GGA-PBEsol predicts that monoclinic Ga1 Nb1 [No. 11] has a unit cell volume of 64.68 Å³ and a number of atoms in the cell of 4.
MACE-MPA-0+D3(BJ) (machine-learned potential) predicts that SnGe2O6 [C2] has a conventional cell volume (18 atoms) of 266.9 Å³.
GGA-PBE gives orthorhombic Bi2 Na2 O3 Se1 [No. 44] a volume of the conventional unit cell of 344.6 Å³, a number of atoms in the cell of 16 and a volume per atom of 21.54 Å³.
HSE predicts that monoclinic Hf1 P1 S1 [No. 12] has a unit-cell volume of 207.7 Å³, a number of formula units Z of 4 and a volume per atom of 17.31 Å³.